First-principles data

HSE06 hybrid DFT gives Zn3PbTe4 (R3m) a cell volume (hexagonal axes) of 786.3 Å³ and a number of formula units Z of 3.